Simulation summary

r²SCAN+D4 gives Bi3Se4 (R-3m) a calculated band gap of 0.00 eV.